{"compound": "Dy6Ni2Sn", "space_group": "#71", "method": "r²SCAN", "energy of formation [eV per atom]": -0.44}
{"compound": "CuO3Ru", "space_group": "#204", "method": "r2SCAN+U", "energy of formation [eV per atom]": -1.01}